Calculated properties

formula & symmetry & functional & result \\
\hline
RbAg₂VCl₈ & P-1, no. 2 & r2SCAN+rVV10 & 4p orbital population per Rb atom (occupied states) 6.0; band center ε_4p − E_VBM of occupied Rb states -9.43 eV; 4d orbital population per Ag atom (occupied states) 9.7; band center ε_4d − E_VBM of occupied Ag states -2.47 eV; 3d orbital population per V atom (occupied states) 3.4; band center ε_3d − E_VBM of occupied V states -3.07 eV \\
Ba3Pd4P4 & C2/m & DFT (r2SCAN) & 5p orbital population per Ba atom (occupied states) 6.0; Ba 5p-band center vs. E_F (occupied states) -13.27 eV; 4d orbital population per Pd atom (occupied states) 9.3; Pd 4d-band center vs. E_F (occupied states) -3.17 eV; 3p orbital population per P atom (occupied states) 4.1; P 3p-band center vs. E_F (occupied states) -3.24 eV \\
CaCo2SiP & I4mm & DFT (r2SCAN) & 3d orbital population per Co atom (occupied states) 8.0; Co 3d-band center vs. E_F (occupied states) -2.17 eV; 3p orbital population per Si atom (occupied states) 3.2; Si 3p-band center vs. E_F (occupied states) -3.71 eV; 3p orbital population per P atom (occupied states) 3.9; P 3p-band center vs. E_F (occupied states) -4.70 eV \\
PbLaO2(NO3) & Cm & r2SCAN+rVV10 & 6s orbital population per Pb atom (occupied states) 1.8; band center ε_6s − E_VBM of occupied Pb states -5.22 eV; 6p orbital population per Pb atom (occupied states) 1.0; band center ε_6p − E_VBM of occupied Pb states -2.07 eV; 5d orbital population per La atom (occupied states) 1.1; band center ε_5d − E_VBM of occupied La states -2.58 eV \\
La₆Ga₂C & P2₁/c, no. 14 & DFT (r2SCAN) & 5d orbital population per La atom (occupied states) 2.1; La 5d-band center vs. E_F (occupied states) -1.39 eV; 4f orbital population per La atom (occupied states) 0.1; La 4f-band center vs. E_F (occupied states) -1.11 eV; 4s orbital population per Ga atom (occupied states) 1.2; Ga 4s-band center vs. E_F (occupied states) -5.71 eV \\
CoSb(PO₄)₂ & P-1, no. 2 & r2SCAN+U & 3p orbital population per P atom (occupied states) 1.1; band center ε_3p − E_VBM of occupied P states -6.08 eV; 2p orbital population per O atom (occupied states) 5.0; band center ε_2p − E_VBM of occupied O states -3.93 eV \\
Rb2SrHgCl6 & P21/c & r2SCAN+rVV10 & 4p orbital population per Rb atom (occupied states) 6.0; band center ε_4p − E_VBM of occupied Rb states -8.48 eV; 5d orbital population per Hg atom (occupied states) 10; band center ε_5d − E_VBM of occupied Hg states -4.81 eV; 3p orbital population per Cl atom (occupied states) 5.7; band center ε_3p − E_VBM of occupied Cl states -1.09 eV \\
ReTeS & F-43m, no. 216 & DFT (r2SCAN) & 3p orbital population per S atom (occupied states) 4.2; band center ε_3p − E_VBM of occupied S states -5.67 eV \\